We ran LDA on tetragonal Co₂CrS₄ (#111) (remark: doubtful: it relaxed to a cell whose proportions differ from the given one's by over 8%) and found that its ΔH_f is -0.6 eV per atom.
We ran GGA-PBEsol on triclinic CsYIn₂I₅Br (#1) and found that its hole effective mass (harmonic mean over directions) is 0.648 mₑ, its modulus of rigidity (Hill average) is 1.65 GPa, its Hill Young's modulus E_H is 4.71 GPa, its highest Γ-point phonon frequency of the simulation cell is 170.9 cm-1, its mixing energy relative to CsYIn₂Br₆ and CsYIn₂I₆ in the R3 structure is -0.143 meV atom⁻¹ and its ν_H is 0.424.
When monoclinic CdIn₂UCl₈ (#10) is calculated with r2SCAN+U shifted to the HSE06 gap, the refractive index in the long-wavelength limit is 1.87, the high-frequency dielectric constant is 3.51, the index of refraction at 589 nm is 1.95, the static electronic birefringence is 0.099, the refractive-index anisotropy at 589 nm is 0.102 and the direct absorption onset at α = 1 μm⁻¹ is 2.82 eV.
When cubic KBaYMoO₆ (#216) (temperature: 300) is calculated with r²SCAN, the c-axis phonon thermal conductivity κ_ph at room temperature (Boltzmann transport equation, r²SCAN meta-GGA) is 3.06 W/(m K).
We ran r²SCAN on the (100) surface plane of tetragonal SrNiSi₃ (#107) and found that its r²SCAN adsorption energy of H is -0.294 eV, its ΔE_CO* (r2SCAN) is -1.53 eV and its atomic hydrogen adsorption energy minus CO adsorption energy from the r²SCAN meta-GGA is 1.23 eV.
When hexagonal Y₃Rh₉In₃Si₂ (#189) is calculated with r²SCAN, the V/N is 17 Å^3/atom.
We ran r2SCAN+U on NiCr2O4 (I41/amd) and found that its stiffness matrix element C11 is 325 GPa, its stiffness matrix element C12 is 135 GPa, its stiffness matrix element C13 is 160 GPa, its stiffness matrix element C33 is 206 GPa, its stiffness matrix element C44 is 79.4 GPa and its stiffness matrix element C66 is 47.3 GPa.
When beta-niobium oxynitride (at 300 K) is calculated with r²SCAN, the phonon thermal conductivity in the a direction inside one 100 nm grain is 11 W/(m K), the grain-interior phonon thermal conductivity parallel to b at 100 nm grain size is 13 W/(m K) and the κ_L along c in a single 100 nm grain is 12 W/(m K).
When Cs2TiWN4 (I-4) is calculated with MACE-MPA-0 (machine-learned potential) (remark: without LO-TO splitting), the maximum zone-center phonon frequency (no LO-TO splitting) is 1024 cm-1.
We ran r²SCAN on cubic V₆InSi (#200) and found that its unscreened Drude plasma frequency ħω_p is 2.16 eV, its first (lowest) plasmon energy is 18.89 eV, its localized surface plasmon resonance quality factor −ε_1/ε_2 at 633 nm is 0.00, its solar absorptivity of the opaque material is 38 %, its visible light transmittance of a 10 nm film is 17 % and its ⟨ε_2^inter⟩ (800–2500 nm) is 52.
We ran r²SCAN on monoclinic La₃Zn₄Si₂ (#12) (remark: metallic, and in good metals electrons carry most of the heat) and found that its Pugh ratio (K/G) is 1.77, its longitudinal wave speed c_L is 4.58 km s⁻¹, its transverse acoustic velocity is 2.60 km s⁻¹, its Debye sound velocity v_D is 2.89 km s⁻¹, its T_Debye is 303 K and its minimum phonon thermal conductivity is 0.68 W/(m K).
When tetragonal MoPt₆Zn (#123) is calculated with r²SCAN, the imaginary part of the interband dielectric function at 3 eV is 20 and the imaginary part of the interband dielectric function at 5 eV is 6.6.